formula; space group; theory; result
Ba3CaGa3; P63/mmc; DFT-r2SCAN; "unit cell volume (14 atoms) 474.2 Å³; volume per atom 33.87 Å³"
K3YF6; P21/c; LAK; "unit cell volume 362.4 Å³; number of formula units Z 2"
Pb2ZrHfO6; P4/mmm; PET-OMAD-S (machine-learned potential); "unit cell volume (10 atoms) 140.3 Å³; volume per atom 14.03 Å³"
Ba3Cu2S2F4; I4/mmm; DFT-r2SCAN; "unit cell volume 422.2 Å³; number of formula units Z 2"
Sr15Ge16RuO48; I4mm; DFT-r2SCAN; "unit cell volume 1763 Å³; number of formula units Z 2"
copper(I) antimonide (Cu3Sb); #194; DFT-r2SCAN; unit cell volume (8 atoms) 116.9 Å³
CuRuMo; #107; DFT-PBEsol; unit cell volume (Z = 2) 80.71 Å³
Lu4CaTlNaO8; #13; DFT-r2SCAN; "unit cell volume 466.8 Å³; number of atoms in the cell 30"
BaLiB9O15; #167; revPBE+D3; "unit cell volume (hexagonal axes) 1827 Å³; number of formula units Z 6"
BiCaBa; #129; r2SCAN+rVV10; "unit cell volume 232.1 Å³; number of atoms in the cell 6"
PtTiZr; #38; DFT-r2SCAN; "unit cell volume 433.2 Å³; number of atoms in the cell 24"
Ga3InTe2Se2; #156; PBE+D3(BJ); "unit cell volume 226.7 Å³; number of formula units Z 1; volume per atom 28.34 Å³"
Al2Rh3IrW2; #65; DFT-PBEsol; "unit cell volume 442.4 Å³; number of atoms in the cell 32"
MnZn2CaN16H32Cl8; #10; r2SCAN+rVV10; "unit cell volume (60 atoms) 583.2 Å³; volume per atom 9.720 Å³"
HfTa2NbC4; Pmmm; PET-OMAD-S (machine-learned potential); "unit cell volume (Z = 1) 89.87 Å³; volume per atom 11.23 Å³"
GaZn2LaGe; #44; DFT (LDA); unit cell volume (10 atoms) 185.8 Å³
Zr4SeS3; #5; SevenNet-0+D3(BJ) (machine-learned potential); "unit cell volume 290.9 Å³; number of formula units Z 2"
B2AsP; #115; DFT (LDA); "unit cell volume (Z = 1) 49.07 Å³; volume per atom 12.27 Å³"
TiTaCN; #160; AM05; unit cell volume (hexagonal axes, 12 atoms) 122.4 Å³
SnPbSeS; #11; r2SCAN+rVV10; unit cell volume (Z = 2) 213.0 Å³
strontium dioxide (SrO2); #139; DFT-HSE06; "unit cell volume 83.84 Å³; number of formula units Z 2"
Na2Co2CaBa3N2; #69; DFT-PBEsol; "unit cell volume 915.5 Å³; number of atoms in the cell 40"
Sc3NO3; P21/m; DFT-HSE06; unit cell volume (14 atoms) 160.0 Å³
WNbN2Br2; #8; PBE+D3(BJ); unit cell volume (Z = 2) 196.0 Å³
cesium hexafluorostannate(IV) (Cs2SnF6); #164; mBEEF; "unit cell volume 180.8 Å³; number of formula units Z 1; volume per atom 20.09 Å³"
ZrP2O6F2; #164; r2SCAN+D3(BJ); "unit cell volume 150.0 Å³; number of formula units Z 1; volume per atom 13.63 Å³"
CSi4; Imma; DFT-PBE; "unit cell volume 318.6 Å³; number of atoms in the cell 20; volume per atom 15.93 Å³"
ZnNi3Y2Ge4; #115; DFT-r2SCAN; "unit cell volume (10 atoms) 162.2 Å³; volume per atom 16.22 Å³"
InBa4Ge; #2; DFT-r2SCAN; "unit cell volume 525.0 Å³; number of formula units Z 2"
Ni2GeSi; P21; DFT-PBE; "unit cell volume 99.56 Å³; number of atoms in the cell 8"
TiZrBa2N4; #99; DFT-HSE06; "unit cell volume 135.5 Å³; number of formula units Z 1"
SrBO3H; #14; DFT-r2SCAN; "unit cell volume 286.6 Å³; number of formula units Z 4"